Simulation summary

## LiCe3P4O16 (P1)
r2SCAN+U results
valence band edge splitting ΔE_v between spin channels: 1.56 eV
fully spin-polarised energy range at the bottom of the conduction band: 0.21 eV

## CeKRb2F6 (P2_1/c)
r2SCAN+U results
valence band edge splitting ΔE_v between spin channels: 4.70 eV
fully spin-polarised energy range at the bottom of the conduction band: 0.03 eV

## Co2Ba2F11 (P3_2)
r2SCAN+U results
valence band edge splitting ΔE_v between spin channels: 0.15 eV
fully spin-polarised energy range at the bottom of the conduction band: 0.38 eV

## La3PuO6Cl3 (P21)
r2SCAN+U results
valence band edge splitting ΔE_v between spin channels: 0.37 eV
fully spin-polarised energy range at the bottom of the conduction band: 1.09 eV

## NaCoMnCl6 (C2/c)
r2SCAN+U results
valence band edge splitting ΔE_v between spin channels: 0.27 eV
fully spin-polarised energy range at the bottom of the conduction band: 2.29 eV

## IrCoRbCl6 (C2)
r2SCAN+U+rVV10 results
valence band edge splitting ΔE_v between spin channels: 0.02 eV
fully spin-polarised energy range at the bottom of the conduction band: 0.30 eV

## MoFr2Br6 (Fm-3m)
r2SCAN+U+rVV10 results
valence band edge splitting ΔE_v between spin channels: 0.13 eV
fully spin-polarised energy range at the bottom of the conduction band: 1.37 eV

## Ce2SCl4 (C2/c)
r2SCAN+U results
valence band edge splitting ΔE_v between spin channels: 1.00 eV
fully spin-polarised energy range at the bottom of the conduction band: 0.73 eV